Simulation summary

| Crystal | Symmetry | System | Functional | Result |
|---|---|---|---|---|
| Si₂CN₄(100) with a NbAs(001) overlayer | - | - | r2SCAN+rVV10 | minimum atom–atom distance between film and substrate 2.09 angstrom |
| Sc-Ir-Al compound Sc₆IrAl₅ | Cmmm | - | DFT (r2SCAN) | incompressibility 92 GPa |
| Mn₂CoGaC (manganese cobalt gallium carbide) | P4/mmm | - | r2SCAN+SOC | μ_orb of Co (spins ∥ c) 0.069 Bohr magnetons; Co orbital moment for magnetization along the a axis 0.041 Bohr magnetons |
| Ag₂CoSnS₄ (silver cobalt tin sulfide) | I4̄ | -0.5% biaxial strain in the (001) plane | PBEsol+DMFT | largest lasting magnetic moment of any d shell in the paramagnetic regime 2.775 Bohr magnetons; largest equal-time local magnetic moment of any d shell 2.831 Bohr magnetons |